{"formula": "YNiGe2", "sg": "Cmcm", "xc": "DFT (r2SCAN)", "NN Ni–Ge separation [Å]": 2.28, "NN Y–Ge separation [Å]": 3.11}
{"formula": "Ruddlesden-Popper Sr3Mn2O7", "xc": "r²SCAN+U", "NN Mn–O separation [Å]": 1.90, "NN Sr–O separation [Å]": 2.51}
{"formula": "Sb2S", "sg": "P-3m1", "xc": "r²SCAN+rVV10", "NN Sb–S separation [Å]": 2.72, "d_NN(Sb–Sb) [Å]": 2.86}
{"formula": "K3 S6 Sc1 U2", "sg": "C2/m, no. 12", "xc": "r²SCAN+rVV10", "NN Sc–S separation [Å]": 2.66, "NN U–S separation [Å]": 2.80, "NN K–S separation [Å]": 3.13}
{"formula": "In1 La2 Sc1", "sg": "I4/mmm, no. 139", "xc": "DFT (r2SCAN)", "d_NN(La–La) [Å]": 3.39, "NN Sc–In separation [Å]": 3.39}
{"formula": "Co3 Zn5", "sg": "Cmmm, no. 65", "xc": "DFT (r2SCAN)", "NN Co–Zn separation [Å]": 2.54}
{"formula": "As1 Ca2 I1", "sg": "R-3m, no. 166", "xc": "r²SCAN+rVV10", "NN Ca–As separation [Å]": 2.90, "NN Ca–I separation [Å]": 3.38}
{"formula": "As1 Na3 O1 S3", "sg": "Cmc2_1, no. 36", "xc": "DFT (r2SCAN)", "NN As–O separation [Å]": 1.69, "NN As–S separation [Å]": 2.16, "NN Na–O separation [Å]": 2.26}
{"formula": "BaPt5", "sg": "P6/mmm", "xc": "DFT (r2SCAN)", "d_NN(Pt–Pt) [Å]": 2.69, "NN Ba–Pt separation [Å]": 3.22}
{"formula": "Cu3V2F12·12H2O", "sg": "P-1, no. 2", "xc": "r²SCAN+U", "NN O–H separation [Å]": 0.97, "NN H–F separation [Å]": 1.56, "NN V–F separation [Å]": 1.89, "NN Cu–O separation [Å]": 1.94}
{"formula": "K3Tl2O4", "sg": "C2/c", "xc": "DFT (r2SCAN)", "NN Tl–O separation [Å]": 2.21, "NN K–O separation [Å]": 2.63}
{"formula": "C2H6N4S", "sg": "P-1, no. 2", "xc": "r²SCAN+rVV10", "NN H–N separation [Å]": 1.01, "NN C–N separation [Å]": 1.18, "NN C–S separation [Å]": 1.64}